Simulation summary

Formula & Symmetry & Functional & Result \\
\hline
Hf4RuIr3 & I4/mmm & r2SCAN & calculated SOC-corrected band gap 0.00 eV \\
Ba2TmAg5S6 & C2/m & r2SCAN shifted to the HSE06 gap & long-wavelength limit of the optical refractive index n$_{∞}$ 2.50; electronic dielectric constant 6.24; refractive index at a wavelength of 589 nm 2.68; long-wavelength Δn 0.099; 589 nm birefringence 0.108; photon energy at which the direct absorption coefficient reaches 1 μm⁻¹ 2.53 eV \\